Formula & Space group & Method & Formation energy relative to the convex hull [meV atom⁻¹] & Atomisation energy per atom [eV atom⁻¹] & Density of states at the Fermi level [per eV per atom] & Sommerfeld parameter γ from the bare DOS at E_F [mJ/(mol K²)] & Density [g/cm3] \\
\hline
Ga2Ni5Ti & No. 139 & r2SCAN & 35 & 4.61 & 0.28 & 5.28 & 8.55 \\